Simulation summary

According to PBEsol+D3(BJ), Rb6Au4BrCl (I4/mmm) has a volume of the conventional unit cell of 713.3 Å³ and a number of formula units Z of 2. At the PET-OMat-S (machine-learned potential) level, LuCoMnO4 (R3m) shows a conventional cell volume (hexagonal axes) of 259.8 Å³ and a number of atoms in the cell of 21. At the DFT-PBEsol level, Os (P63/mmc) shows a unit cell volume of 27.77 Å³ and a number of atoms in the cell of 2. According to DFT-PBEsol, In2Al5As6Bi (R3m) has a volume of the conventional unit cell (hexagonal axes, 42 atoms) of 1067 Å³. At the r2SCAN+rVV10 level, CuBe (Pm-3m) shows a volume of the unit cell (Z = 1) of 18.96 Å³. At the DFT-PBEsol level, Cr3Te2Se (P-6m2) shows a volume of the conventional unit cell (6 atoms) of 125.5 Å³. At the r2SCANh level, CuGa15As15At (Cm) shows a volume of the conventional unit cell (Z = 2) of 1478 Å³ and a volume per atom of 23.09 Å³. At the DFT-r2SCAN level, Hf6PdGa2 (P-62m) shows a conventional cell volume of 178.0 Å³ and a number of atoms in the cell of 9. At the DFT-r2SCAN level, HfZr2GeO8 (I4/mmm) shows a cell volume (Z = 2) of 251.2 Å³. According to DFT-r2SCAN, Cr2GeC (R-3m) has a conventional cell volume (hexagonal axes, 12 atoms) of 145.0 Å³. According to r2SCANh, Ba3HfSnS7 (P6_3) has a conventional cell volume (Z = 2) of 713.3 Å³. At the DFT-PBEsol level, PbGe2Se3 (P2_1/m) shows a unit-cell volume of 287.0 Å³ and a number of formula units Z of 2. According to SevenNet-0 (machine-learned potential), ordered AgAuS0.5Se0.5 (Amm2) has a unit cell volume (12 atoms) of 277.4 Å³. According to r2SCAN+D3(BJ), Zr2SSeTe2 (P3m1) has a volume of the unit cell of 165.1 Å³, a number of formula units Z of 1 and a volume per atom of 27.52 Å³. According to PBE+D3(BJ), AgGaSeTe (P3m1) has a cell volume V of 423.0 Å³, a number of formula units Z of 4 and a volume per atom of 26.44 Å³. At the DFT-r2SCAN level, iron ditelluride (FeTe2) (Pa-3) shows a unit-cell volume of 296.8 Å³, a number of atoms in the cell of 12 and a volume per atom of 24.73 Å³. According to PBE+U, LuCu2InO4 (P-3m1) has a volume of the conventional unit cell of 117.2 Å³ and a number of atoms in the cell of 8. At the PET-OMat-S (machine-learned potential) level, Cs2TlFeF6 (Fm-3m) shows a cell volume V (Z = 4) of 824.0 Å³. According to WC, RbIF (I4/mmm) has a volume of the conventional unit cell (Z = 4) of 345.7 Å³. According to r2SCAN+rVV10, KSrCuBr4 (P2_1/m) has a volume of the conventional unit cell (Z = 2) of 414.8 Å³. At the PET-OMat-S (machine-learned potential) level, TaNb2Co6Cu3 (Immm) shows a unit cell volume of 301.1 Å³ and a number of atoms in the cell of 24. According to DFT (LDA), SrNbPO2 (P4/mmm) has a unit-cell volume of 79.89 Å³, a number of atoms in the cell of 5 and a volume per atom of 15.98 Å³. At the DFT-r2SCAN level, TiTaSi4 (C2/m) shows a volume of the conventional unit cell of 349.0 Å³ and a number of atoms in the cell of 24. At the DFT-r2SCAN level, AgZn2GaSe4 (I-42m) shows a volume of the conventional unit cell of 380.2 Å³ and a number of atoms in the cell of 16.